Calculated properties

| compound | symmetry | theory | result |
|---|---|---|---|
| SrCuP2 | Cmcm | DFT (r2SCAN) | conventional cell volume (Z = 4) 299.8 Å³; volume per atom 18.74 Å³ |
| tetragonal LaPtIrGe2 | I-4m2, #119 | SevenNet-0 (machine-learned potential) | conventional cell volume (10 atoms) 194.5 Å³; volume per atom 19.45 Å³ |
| orthorhombic In4PAs3 | Pmm2, #25 | MACE-MPA-0 (machine-learned potential) | unit cell volume 230.8 Å³; number of formula units Z 1; volume per atom 28.85 Å³ |
| BaTiO3 | Amm2 | DFT (PBE) | unit cell volume (Z = 2) 134.9 Å³ |